PrCu₂Ge₂ (space group I4/mmm)
functional: PBEsol
total magnetic moment per atom: 0.42 μ_B/atom

RbCoF₃ (space group P4/mmm), on the lattice of KCoF3
functional: r2SCAN
total magnetic moment per atom: 0.00 μ_B/atom

Co₅RhAl₆ (space group Cmmm)
functional: r2SCAN
total magnetic moment per atom: 0.00 μ_B/atom

FeV₅(PO₄)₆ (space group P1)
functional: r2SCAN+U
total magnetic moment per atom: 0.08 μ_B/atom